Calculated properties

Calculations on Mn3N (P-6m2) with DFT-PBEsol yield a unit cell volume of 35.76 Å³, a number of atoms in the cell of 4 and a volume per atom of 8.941 Å³. Calculations on NbWCo4 (F-43m) with DFT-r2SCAN yield a unit cell volume (Z = 4) of 303.5 Å³. Calculations on Hf2V2SiGe (I4mm) with GAM yield a unit cell volume of 189.5 Å³ and a number of atoms in the cell of 12. With DFT-r2SCAN, we obtain for InAl2N3 (Cmc21) a unit cell volume of 286.3 Å³, a number of formula units Z of 4 and a volume per atom of 11.93 Å³. With DFT-PBEsol, we obtain for marcasite-type OsSb2 a unit cell volume (6 atoms) of 127.7 Å³. With rev-vdW-DF2, we obtain for BiCoO2S (Pmm2) a unit cell volume (5 atoms) of 74.52 Å³ and a volume per atom of 14.90 Å³. With r2SCAN+rVV10, we obtain for KTmZrSe4 (Pnma) a unit cell volume (Z = 4) of 740.3 Å³ and a volume per atom of 26.44 Å³. With r2SCANh, we obtain for pyrophanite (MnTiO3) (R-3) a unit cell volume (hexagonal axes, Z = 6) of 322.5 Å³ and a volume per atom of 10.75 Å³. Calculations on NbTiSi2 (Cmmm) with MACE-MPA-0 (machine-learned potential) yield a unit cell volume (8 atoms) of 121.4 Å³. Calculations on cubic double perovskite Sr2GaSbO6 with DFT-PBE yield a unit cell volume of 506.3 Å³ and a number of formula units Z of 4. With DFT-PBE, we obtain for Ti2AlB6 (P6/mmm) a unit cell volume of 77.22 Å³ and a number of formula units Z of 1. With DFT-r2SCAN, we obtain for ordered AuIn0.5Al0.5 (R-3m) a unit cell volume (hexagonal axes, 12 atoms) of 231.4 Å³. Calculations on Sr3OTe2 (P-3m1) with DFT-PBEsol yield a unit cell volume (6 atoms) of 172.2 Å³ and a volume per atom of 28.70 Å³. Calculations on B2Al2NAs3 (C2) with DFT-r2SCAN yield a unit cell volume (Z = 2) of 236.6 Å³. Calculations on Ba3PbS4O12 (Pm) with DFT-PBEsol yield a unit cell volume of 315.2 Å³ and a number of atoms in the cell of 20. With LDA+SOC, we obtain for HgPt5Pd2 (I4/mmm) a unit cell volume of 240.6 Å³ and a number of atoms in the cell of 16.